crystal; symmetry; method; result
orthorhombic Rb3Mn2Br4Cl3; Immm; r2SCAN+U+rVV10; "minimum Mn–Cl interatomic distance 2.52 angstrom; minimum Mn–Br interatomic distance 2.66 angstrom; minimum Rb–Br interatomic distance 3.39 angstrom"
KSr(NH2)3; P21/c; DFT-r2SCAN; "E_hull 0.0 meV per atom; atomisation energy per atom 3.38 eV per atom; density 2.20 g/cm³"